{"compound": "CuNi3Sn2Bi", "space_group": "Cm", "method": "DFT (PBE)", "volume of the conventional unit cell [Å³]": 249.3, "number of atoms in the cell": 14}
{"compound": "AsPN2I4", "space_group": "Cm", "method": "PBE+D3(BJ)", "volume of the conventional unit cell [Å³]": 545.2, "number of formula units Z": 2, "volume per atom [Å³]": 34.07}
{"compound": "Eu2SiO4", "space_group": "C2/m", "method": "r2SCAN meta-GGA", "volume of the conventional unit cell (28 atoms) [Å³]": 387.8}
{"compound": "Cs2AgIrCl6", "space_group": "P-3m1", "method": "PET-OMAD-S (machine-learned potential)", "volume of the conventional unit cell (Z = 1) [Å³]": 290.4}